{"formula": "LiTaOsSn", "sg": "F4̄3m", "xc": "HSE06 hybrid DFT", "calculated electronic band gap [eV]": 1.21}